DFT results

| crystal | space group | theory | result |
|---|---|---|---|
| Ba3Nb4O12 | P4/mmm | r²SCAN | conventional cell volume 265.8 Å³; number of atoms in the cell 19 |
| Tb3HO4 | P-6m2 | r²SCAN | volume of the conventional unit cell (16 atoms) 215.8 Å³ |
| NiCu2Rb2Cl6 | P-1 | r2SCAN+U+rVV10 | cell volume V 264.8 Å³; number of formula units Z 1 |
| Ni3CaSr2Si6 | C2/m | MS-PBEl | cell volume 450.0 Å³; number of atoms in the cell 24 |
| SrAuSi3 | I4mm | r2SCAN+D3 | unit cell volume (Z = 2) 190.6 Å³ |
| Y2S3 (diyttrium trisulfide) | Pnma | r²SCAN | unit-cell volume 433.0 Å³; number of formula units Z 4 |
| TiW2 | Cmcm | GGA-PBEsol | cell volume (Z = 4) 187.0 Å³ |
| ordered RbCd0.5Zn0.5Bi | P-6m2 | LAK | cell volume (6 atoms) 245.0 Å³ |
| GaAl3As4 | Cc | MACE-MPA-0+D3(BJ) (machine-learned potential) | unit cell volume 729.8 Å³; number of atoms in the cell 32; volume per atom 22.81 Å³ |
| NiHfSi3 | Cmmm | r²SCAN | conventional cell volume 293.8 Å³; number of atoms in the cell 20; volume per atom 14.69 Å³ |
| ordered SrMgAuSi1.5Ge0.5 | C2 | r²SCAN | volume of the unit cell (20 atoms) 415.2 Å³; volume per atom 20.76 Å³ |
| U2CoPtSn | Pmc21 | GGA-PBEsol | unit cell volume (Z = 2) 191.4 Å³ |
| CsCl-type YTl | Pm-3m | GGA-PBEsol | volume of the conventional unit cell (2 atoms) 52.20 Å³ |
| chalcopyrite cadmium germanium diarsenide | I-42d | PET-OMAD-S (machine-learned potential) | volume of the unit cell 400.3 Å³; number of atoms in the cell 16 |
| HfPbS3 | R-3 | HSE | unit cell volume (hexagonal axes, Z = 6) 753.5 Å³ |
| Ba2AgO2I | R-3m | r2SCAN+rVV10 | conventional cell volume (hexagonal axes, Z = 3) 508.9 Å³ |